Crystal; Space group; Functional; Remark; Result
Hf3ZrB4; Pmm2; r²SCAN; -; "volume of the unit cell 104.5 Å³; number of formula units Z 1; volume per atom 13.06 Å³"
Lu3Ir2Hg; P4/mmm; r²SCAN; -; "cell volume V (Z = 1) 121.5 Å³; volume per atom 20.25 Å³"
Nb2Se3; P3m1; r2SCAN+rVV10; -; cell volume V (Z = 1) 101.5 Å³
ScInGaBN4; P2/m; PET-OMat-S (machine-learned potential); -; "unit cell volume 107.5 Å³; number of atoms in the cell 8"
Ni; I4/mmm; GGA-PBE; doubtful; "unit cell volume 21.67 Å³; number of atoms in the cell 2"
CuRh; P4/mmm; GGA-PBE; -; unit-cell volume (Z = 1) 26.63 Å³
LiIr2Ga4; P4/mmm; r²SCAN; -; "volume of the conventional unit cell 105.6 Å³; number of atoms in the cell 7"
SnPb12Si; R3m; PET-OMat-S (machine-learned potential); -; "conventional cell volume (hexagonal axes) 1726 Å³; number of formula units Z 3"
TiCr5Al2; P-4m2; GGA-PBEsol; -; "volume of the unit cell 99.10 Å³; number of formula units Z 1"
YHf2B6; P6/mmm; r²SCAN; -; "unit cell volume (9 atoms) 94.95 Å³; volume per atom 10.55 Å³"
Rb3MoF6; P2_1/c; r2SCAN+U; -; volume of the conventional unit cell (20 atoms) 392.8 Å³
vacancy-ordered double perovskite cesium platinum iodide; -; BLYP; -; "unit cell volume 1653 Å³; number of atoms in the cell 36; volume per atom 45.92 Å³"
Hf2CoSn; P2_1/m; r²SCAN; -; "unit cell volume 155.4 Å³; number of atoms in the cell 8"
Sr2AuSi; Amm2; MACE-MPA-0 (machine-learned potential); -; "unit-cell volume 236.9 Å³; number of formula units Z 2; volume per atom 29.61 Å³"
SnSi3O8; Immm; GGA-PBEsol; -; "cell volume V 215.6 Å³; number of atoms in the cell 24"
Mg2AgAlTe4; I-42m; MACE-MPA-0 (machine-learned potential); -; "unit cell volume (Z = 2) 528.6 Å³; volume per atom 33.04 Å³"
CaNF; C2/m; r²SCAN; -; "conventional cell volume 159.2 Å³; number of atoms in the cell 12"
Sr2Pd7ZnP3; I-4m2; r²SCAN; -; "volume of the conventional unit cell (26 atoms) 454.5 Å³; volume per atom 17.48 Å³"
AgAuGa2O4; C2; MACE-MPA-0+D3(BJ) (machine-learned potential); -; unit cell volume (Z = 2) 257.9 Å³
FeCrO2Cl2; Pmm2; r2SCAN+U+rVV10; -; "unit-cell volume 96.72 Å³; number of formula units Z 1; volume per atom 16.12 Å³"
CoWP; Pnma; CHGNet 0.3.0 (machine-learned potential); doubtful: it relaxed to a cell whose proportions differ from the given one's by over 8%; "cell volume 147.0 Å³; number of atoms in the cell 12; volume per atom 12.25 Å³"
VW8; I4/mmm; r²SCAN; -; "unit-cell volume 281.2 Å³; number of formula units Z 2"
Cu6SnO3; R-3; r²SCAN; -; volume of the conventional unit cell (hexagonal axes, 60 atoms) 702.0 Å³
Cd2HgS3; Imm2; GGA-PBE; -; "cell volume V 315.5 Å³; number of atoms in the cell 12"
cubic CsVF3; -; SevenNet-l3i5 (machine-learned potential); -; "unit cell volume (5 atoms) 81.94 Å³; volume per atom 16.39 Å³"
Cs2NaVCl6; Fm-3m; r2SCAN+rVV10; -; "volume of the unit cell 1077 Å³; number of formula units Z 4"
RhTi23O48; Cm; r2SCAN+U; -; "conventional cell volume 1725 Å³; number of formula units Z 2; volume per atom 11.98 Å³"
ScPb; P21/m; r²SCAN; -; "cell volume 100.7 Å³; number of formula units Z 2"
MgZn; Pmma; RPBE; -; "unit-cell volume 74.80 Å³; number of formula units Z 2"
Co2Ni2AsP; Imma; HSE; -; "unit cell volume 273.5 Å³; number of atoms in the cell 24"
NbMn6Al2Ge4; P6/mmm; r²SCAN; -; "cell volume V 183.3 Å³; number of atoms in the cell 13"
YBiRuO6; P-31c; r²SCAN; -; volume of the conventional unit cell (Z = 2) 241.0 Å³